formula; space group; case; method; heat of solution of Zn [eV]; heat of solution of Zn at saturation [eV]; change of volume by one atom of Zn [Å³]
orthorhombic Co₄Ir₃; Immm, orthorhombic; Zn at infinite dilution; r2SCAN; -0.33; 0.15; 1.7